DFT results

Al2BaMg2N4 (space group Cm) was studied in r²SCAN, where its elastic stiffness constant C46 equals 1.9 GPa.
Within HSE06, Al3B2N3P2 (space group R3m) is found to have a cell volume per atom of 11.3 Å^3/atom.
Within r2SCAN on a learned potential's paths, O migration by the vacancy mechanism in Hf7ZrO16 (space group I-4m2) (charge: -2, path: the easiest that leads in all three directions) is found to have an Em (3D) of 0.59 eV.
As4Ta5 (space group I4/m) was studied in r²SCAN, where its imaginary dielectric function ε2 (interband only) at 0.5 eV equals 56, its imaginary dielectric function ε2 (interband only) at 0.75 eV equals 48, its imaginary dielectric function ε2 (interband only) at 1 eV equals 32, its imaginary dielectric function ε2 (interband only) at 1.25 eV equals 27, its imaginary dielectric function ε2 (interband only) at 1.5 eV equals 28 and its imaginary dielectric function ε2 (interband only) at 2 eV equals 17.
Within r²SCAN, HfRhZnZr (space group P4mm) is found to have a R(450 nm) of 48 %, a R(550 nm) of 54 %, a R(633 nm) of 55 % and a R(650 nm) of 54 %.
Within HSE06, Li3Nd2SmTe6 (space group C2/m) (remark: 4f levels left out) is found to have a calculated energy band gap of 1.33 eV.
Within r²SCAN, Ni5Si4Sr2 (space group C2/m) is found to have a n(Ni 3d) per atom summed over filled states of 8.9, an occupied Ni 3d band center relative to the Fermi level of -2.40 eV, a n(Si 3p) per atom summed over filled states of 3.3 and an occupied Si 3p band center relative to the Fermi level of -3.32 eV.
Within r2SCAN+rVV10, Ba2PtZn (space group R3m) is found to have a monolayer strain on release from the crystal of 0.2 %, a centre-to-centre layer separation in the crystal of 8.35 Å and a shortest interlayer contact of 4.91 Å.
FeNa4O12OsW2 (space group P-1) was studied in r2SCAN+U, where its E_form equals -1.98 eV atom⁻¹.
Within r²SCAN, Ag2BaNi3 (space group P6/mmm) is found to have a cell volume per atom of 17.8 Å^3/atom.
As4CaHfLa2 (space group P2/m) was studied in r2SCAN+rVV10, where its elastic stiffness constant C11 equals 142 GPa, its elastic stiffness constant C12 equals 39.7 GPa, its elastic stiffness constant C13 equals 54.1 GPa, its elastic stiffness constant C22 equals 136 GPa, its elastic stiffness constant C23 equals 52.8 GPa and its elastic stiffness constant C33 equals 125 GPa.
TiAl2 on O-terminated diamond(001) was studied in r²SCAN, where its specific interface energy γi equals -3.33 J m⁻².
Within HSE06, Cu2F9PbTl3 (space group C2/m) is found to have a calculated smallest valence-to-conduction band separation at the same k-point of 3.80 eV and a calculated band gap with SOC of 3.72 eV.
Ga2GeSc (space group P4/mmm) was studied in r²SCAN, where its Sc 3d PDOS at EF (states/eV/Sc atom) equals 0.46, its Ga 4s PDOS at EF (states/eV/Ga atom) equals 0.072, its Ga 4p PDOS at EF (states/eV/Ga atom) equals 0.24, its Ge 4s PDOS at EF (states/eV/Ge atom) equals 0.073 and its Ge 4p PDOS at EF (states/eV/Ge atom) equals 0.21.
Li substituting for Zn (Li(Zn)) in LN-type zinc metatitanate (at the chemical potential limit most favorable to the defect) was studied in r2SCAN with HSE06 band edges, where its E_form at the VBM (q = -1) equals 2.33 eV.
Within r²SCAN, a neutral Al-site vacancy (V(Al)) in YAG (YAG) (space group Ia-3d) (Wyckoff position 24d at (0.38, 0, 0.25), in the Al-rich limit) is found to have an E_form of 12.28 eV.